Task: estimate the DFT-r2SCAN result for LiBeN in P2_1/c, #14.
Answer: volume of the unit cell 99.00 Å³ and number of formula units Z 4

Q: What does DFT-PBE give for Nb2Se3 in P2_1/m, #11?
A: The unit cell volume is 205.5 Å³ and the number of formula units Z is 2.

Q: What does r2SCAN+rVV10 give for CdGa2Se4 in C2221?
A: The cell volume is 728.8 Å³, the number of atoms in the cell is 28 and the volume per atom is 26.03 Å³.

Task: estimate the DFT-r2SCAN result for dhcp palladium.
Answer: unit-cell volume 59.79 Å³ and number of atoms in the cell 4

Task: estimate the r2SCAN+rVV10 result for TiTaC2 in P4/mmm, #123.
Answer: cell volume 42.40 Å³ and number of atoms in the cell 4

Task: estimate the DFT-r2SCAN result for BiMg2FeO6 in R3, #146.
Answer: volume of the unit cell (hexagonal axes, Z = 3) 333.0 Å³

Task: estimate the DFT-PBEsol result for Co3Mn3Ge2Te4 in P-6m2.
Answer: conventional cell volume (Z = 1) 219.0 Å³

Q: What does DFT-PBEsol give for Ta3NbN4 in Pmm2, #25?
A: The unit cell volume is 83.63 Å³, the number of formula units Z is 1 and the volume per atom is 10.45 Å³.

Q: What does DFT-r2SCAN give for O3-potassium chromite?
A: The conventional cell volume (hexagonal axes) is 143.4 Å³ and the number of atoms in the cell is 12.

Task: estimate the DFT-r2SCAN result for Li2PbSiO4 in I-42m.
Answer: volume of the unit cell (16 atoms) 183.7 Å³

Task: estimate the rigid-ion Morse (force field) result for Sc4Zr2TiO12 in R-3, #148.
Answer: cell volume (hexagonal axes, 57 atoms) 665.9 Å³

Task: estimate the rMS-RPBEl result for NbRu2Al3 in P4/mmm, #123.
Answer: unit cell volume 87.14 Å³, number of formula units Z 1 and volume per atom 14.52 Å³

Q: What does PET-MAD-S 1.6 (machine-learned potential) give for Pb3STe2 in I4/mmm, #139?
A: The volume of the unit cell (12 atoms) is 388.9 Å³ and the volume per atom is 32.41 Å³.

Task: estimate the BEEF-vdW result for Mg2RhAl2In in C2/m.
Answer: unit-cell volume 223.9 Å³, number of atoms in the cell 12 and volume per atom 18.66 Å³

Q: What does r2SCAN+rVV10 give for Zn3Al2Ge3P8 in I-43m?
A: The volume of the unit cell (64 atoms) is 1282 Å³ and the volume per atom is 20.03 Å³.

Task: estimate the SevenNet-l3i5 (machine-learned potential) result for HfZr2TiN4 in C2.
Answer: unit cell volume 370.1 Å³, number of formula units Z 4 and volume per atom 11.57 Å³

Task: estimate the r2SCAN+SOC result for CsPSSe2 in Immm, #71.
Answer: unit cell volume 681.1 Å³, number of atoms in the cell 20 and volume per atom 34.05 Å³

Q: What does PET-OMat-S (machine-learned potential) give for Ti2VC in P6_3/mmc, #194?
A: The unit-cell volume (8 atoms) is 107.2 Å³ and the volume per atom is 13.39 Å³.

Task: estimate the r2SCAN+D3(BJ) result for β-RbCO2.
Answer: cell volume (Z = 4) 252.0 Å³

Task: estimate the SevenNet-l3i5 (machine-learned potential) result for ScPd2Cu in Fmmm, #69.
Answer: volume of the unit cell 250.1 Å³, number of formula units Z 4 and volume per atom 15.63 Å³

Task: estimate the PET-OMAD-S (machine-learned potential) result for Sc4InAlN6 in Cm, #8.
Answer: unit cell volume 262.3 Å³, number of formula units Z 2 and volume per atom 10.93 Å³

Task: estimate the DFT-r2SCAN result for TiNbO2 in R-3m, #166.
Answer: conventional cell volume (hexagonal axes, Z = 9) 424.8 Å³

Q: What does r2SCAN+D4 give for MgZn3F8 in Immm, #71?
A: The volume of the unit cell is 270.9 Å³, the number of formula units Z is 2 and the volume per atom is 11.29 Å³.

Q: What does r2SCAN+U+rVV10 give for MgMnWBr7 in P2?
A: The unit-cell volume is 633.4 Å³ and the number of atoms in the cell is 20.